{"formula": "cubic AgIn2AlF6", "sg": "#225", "xc": "PET-MAD-S 1.6 (machine-learned potential)", "cell volume [Å³]": 607.0, "number of formula units Z": 4}
{"formula": "trigonal MoSi2C3", "sg": "#156", "xc": "PBEsol", "volume of the unit cell (12 atoms) [Å³]": 132.7, "volume per atom [Å³]": 11.06}